formula, space group, case, method, result
Zn5Ag4Cu, P4/mmm, -, DFT-r2SCAN, bulk modulus 112 GPa
Hf3TaO, Pm-3m, +3% uniaxial strain along [110], DFT-HSE06, min. optical phonon freq. at Γ (imag. as negative) 99.74 1/cm
Ir4Co3Fe2, C2/m, iridium-193 Mössbauer spectra, DFT-r2SCAN, ⟨δ⟩ relative to Ir metal 0.59 mm/s
CuLaBaO4, I4mm, -, DFT-r2SCAN, cell length a 3.910 Å; unit cell dimension c 12.84 Å; theoretical density 6.835 g/cm3; mean nearest-neighbour (NN) spacing 2.160 Å
Al2Zn9La3, Immm, -, DFT-r2SCAN, plasma energy 3.33 eV; rms band velocity at the Fermi level 4.17 ×10⁵ m/s; λ × ρ0 20.9 ×10⁻¹⁶ Ω m²; minimum plasma frequency 2.47 eV; maximum plasma energy ħω_p 4.11 eV; product of resistivity and electron mean free path along the most favourable axis 14.3 ×10⁻¹⁶ Ω m²
Ir2MoTi3, P4/mmm, -, DFT-r2SCAN, formation energy from the elements -0.7 eV atom⁻¹
AlRhSc2, F-43m, -, DFT-HSE06, calculated direct gap Eg^dir 1.29 eV; calculated Eg^SOC 0.67 eV
ZnRuTi2, P4/mmm, -, DFT-r2SCAN, ab-plane electron-phonon resistivity at 300 K 25.97 μΩ·cm; phonon-induced electrical resistivity in the c direction at 300 K 20.88 μΩ·cm; λep 0.185; mean free path le of conduction electrons at 300 K 10.02 nm